First-principles data

Formula, Space group, Method, Cell volume V (Z = 2) [Å³], Volume per atom [Å³]
In2BSbAs2, Imm2, LDA, 288.1, 24.01